Computed values

With DFT-r2SCAN, we obtain for Ir2FeCr in Pmm2, orthorhombic a magnitude of the Cr spin magnetic moment with spin-orbit coupling of 2.49 μB and a magnitude of the Fe spin magnetic moment with spin-orbit coupling of 3.01 μB. Calculations on OsLiNaBr6 in P-31c, trigonal with r²SCAN+rVV10 yield a magnitude of the Os spin magnetic moment with spin-orbit coupling of 1.11 μB. Calculations on OsV in Pm-3m, cubic with DFT-r2SCAN yield a magnitude of the V spin magnetic moment with spin-orbit coupling of 0.82 μB, a magnitude of the Os spin magnetic moment with spin-orbit coupling of 0.15 μB and a total spin magnetization with SOC of 0.74 μB per formula unit. Calculations on PuCdKTe3 in Cmcm, orthorhombic with r²SCAN+rVV10 yield a magnitude of the Pu spin magnetic moment with spin-orbit coupling of 4.82 μB and a total spin magnetization with SOC of 4.87 μB per formula unit. With r²SCAN+rVV10, we obtain for NpLiCl6 in C2/m, monoclinic a magnitude of the Np spin magnetic moment with spin-orbit coupling of 1.98 μB. Calculations on PuScLi2O6 in R3, rhombohedral with r²SCAN+U yield a magnitude of the Pu spin magnetic moment with spin-orbit coupling of 1.14 μB. With DFT-r2SCAN, we obtain for MnCu5Au2 in I4/mmm a magnitude of the Mn spin magnetic moment with spin-orbit coupling of 3.91 μB. Calculations on Sc4CoNi2Pt in R-3m with DFT-r2SCAN yield a magnitude of the Co spin magnetic moment with spin-orbit coupling of 1.43 μB and a magnitude of the Ni spin magnetic moment with spin-orbit coupling of 0.50 μB. Calculations on NiIr2 in C2/m with DFT-r2SCAN yield a magnitude of the Ni spin magnetic moment with spin-orbit coupling of 0.49 μB. With r²SCAN+U, we obtain for Ra2FeTaO6 in Fm-3m a magnitude of the Fe spin magnetic moment with spin-orbit coupling of 4.06 μB. With r²SCAN+U, we obtain for AgNi2IrO6 in R3 a magnitude of the Ni spin magnetic moment with spin-orbit coupling of 1.61 μB, a magnitude of the Ir spin magnetic moment with spin-orbit coupling of 0.56 μB and a total spin magnetization with SOC of 2.42 μB per formula unit. With r²SCAN+rVV10, we obtain for PdTlLi2Br6 in P-1, triclinic a magnitude of the Pd spin magnetic moment with spin-orbit coupling of 0.48 μB.